Calculated properties

| compound | space group | method | estimated depth of the Ce³⁺ 5d level below the conduction band edge [eV] |
|---|---|---|---|
| Mg₂La₂GeO₇ | #113 | r2SCAN+U, at the ground state's structure | 0.07 |